Computed values

We ran r2SCAN on TaMoFe4 in P-3m1 and found that its E_hull is 94 meV per atom, its cohesive energy is 5.35 eV atom⁻¹, its total DOS at the Fermi energy is 0.79 per eV per atom, its bare electronic specific heat coefficient γ is 11.10 mJ/(mol K²), its mass density is 10.45 g/cm³ and its formation enthalpy with spin-orbit coupling is 0.022 eV atom⁻¹.

We ran r2SCAN on RuMnTaSi in No. 216 and found that its E_hull is 83 meV per atom, its cohesive energy is 6.02 eV atom⁻¹, its total DOS at the Fermi energy is 0.013 per eV per atom, its bare electronic specific heat coefficient γ is 0.12 mJ/(mol K²), its mass density is 11.43 g/cm³ and its formation enthalpy with spin-orbit coupling is -0.481 eV atom⁻¹.

We ran r2SCAN on In4Ir2Hf5 in No. 55 and found that its E_hull is 0.0 meV per atom, its cohesive energy is 5.65 eV atom⁻¹, its total DOS at the Fermi energy is 0.24 per eV per atom, its bare electronic specific heat coefficient γ is 6.2 mJ/(mol K²), its mass density is 12.95 g/cm³ and its formation enthalpy with spin-orbit coupling is -0.595 eV atom⁻¹.

We ran r2SCAN on InZn3Au4Y2 in No. 115 and found that its E_hull is 73 meV per atom, its cohesive energy is 3.43 eV atom⁻¹, its total DOS at the Fermi energy is 0.47 per eV per atom, its bare electronic specific heat coefficient γ is 11.1 mJ/(mol K²), its mass density is 10.57 g/cm³ and its formation enthalpy with spin-orbit coupling is -0.582 eV atom⁻¹.

When Fe3Ti2Sb2 in No. 160 is calculated with r2SCAN, the E_hull is 101 meV per atom, the cohesive energy is 4.29 eV atom⁻¹, the total DOS at the Fermi energy is 0.20 per eV per atom, the bare electronic specific heat coefficient γ is 3.29 mJ/(mol K²), the mass density is 7.89 g/cm³ and the formation enthalpy with spin-orbit coupling is -0.221 eV atom⁻¹.

We ran r2SCAN on Al13Mo2 in No. 2 and found that its E_hull is 118 meV per atom, its cohesive energy is 3.96 eV atom⁻¹, its total DOS at the Fermi energy is 0.24 per eV per atom, its bare electronic specific heat coefficient γ is 8.4 mJ/(mol K²) and its mass density is 3.77 g/cm³.

We ran r2SCAN on RuMoV2 in No. 123 and found that its E_hull is 0.0 meV per atom, its cohesive energy is 5.63 eV atom⁻¹, its total DOS at the Fermi energy is 0.37 per eV per atom, its bare electronic specific heat coefficient γ is 3.52 mJ/(mol K²) and its mass density is 9.01 g/cm³.

We ran r2SCAN on Ga3CuCa3Si2 in No. 189 and found that its E_hull is 109 meV per atom, its cohesive energy is 3.57 eV atom⁻¹, its total DOS at the Fermi energy is 0.18 per eV per atom, its bare electronic specific heat coefficient γ is 3.87 mJ/(mol K²) and its mass density is 4.21 g/cm³.

We ran r2SCAN on Au2Mg4Ge in No. 166 and found that its E_hull is 103 meV per atom, its cohesive energy is 2.91 eV atom⁻¹, its total DOS at the Fermi energy is 0.27 per eV per atom, its bare electronic specific heat coefficient γ is 4.55 mJ/(mol K²), its mass density is 6.77 g/cm³ and its formation enthalpy with spin-orbit coupling is -0.406 eV atom⁻¹.

We ran r2SCAN+rVV10 on VOI2Br in No. 12 and found that its E_hull is 126 meV per atom, its cohesive energy is 3.53 eV atom⁻¹, its total DOS at the Fermi energy is 0.34 per eV per atom, its bare electronic specific heat coefficient γ is 4.00 mJ/(mol K²), its mass density is 5.01 g/cm³ and its formation enthalpy with spin-orbit coupling is -1.098 eV atom⁻¹.

We ran r2SCAN+rVV10 on PbAgNa2Cl6 in No. 146 and found that its E_hull is 48 meV per atom, its cohesive energy is 3.06 eV atom⁻¹, its total DOS at the Fermi energy is 0.26 per eV per atom, its bare electronic specific heat coefficient γ is 6.1 mJ/(mol K²), its mass density is 3.73 g/cm³ and its formation enthalpy with spin-orbit coupling is -1.395 eV atom⁻¹.

When Sc6SiAs2Se3 in No. 12 is calculated with r2SCAN, the E_hull is 6 meV per atom, the cohesive energy is 5.14 eV atom⁻¹, the total DOS at the Fermi energy is 0.32 per eV per atom, the bare electronic specific heat coefficient γ is 9.1 mJ/(mol K²) and the mass density is 4.61 g/cm³.

We ran r2SCAN on Rh2Mg2Ge in No. 71 and found that its E_hull is 68 meV per atom, its cohesive energy is 4.17 eV atom⁻¹, its total DOS at the Fermi energy is 0.41 per eV per atom, its bare electronic specific heat coefficient γ is 4.80 mJ/(mol K²) and its mass density is 6.46 g/cm³.

We ran r2SCAN on Pa2NiSi3 in Pmm2 and found that its E_hull is 14 meV per atom, its cohesive energy is 5.90 eV atom⁻¹, its total DOS at the Fermi energy is 1.05 per eV per atom, its bare electronic specific heat coefficient γ is 14.88 mJ/(mol K²), its mass density is 9.26 g/cm³ and its formation enthalpy with spin-orbit coupling is -0.697 eV atom⁻¹.

We ran r2SCAN on TaFeSi in Cmcm and found that its E_hull is 39 meV per atom, its cohesive energy is 6.25 eV atom⁻¹, its total DOS at the Fermi energy is 0.46 per eV per atom, its bare electronic specific heat coefficient γ is 3.27 mJ/(mol K²), its mass density is 10.88 g/cm³ and its formation enthalpy with spin-orbit coupling is -0.490 eV atom⁻¹.

When Ga3Ba3Ge2 in No. 63 is calculated with r2SCAN, the E_hull is 53 meV per atom, the cohesive energy is 3.41 eV atom⁻¹, the total DOS at the Fermi energy is 0.27 per eV per atom, the bare electronic specific heat coefficient γ is 5.04 mJ/(mol K²) and the mass density is 5.39 g/cm³.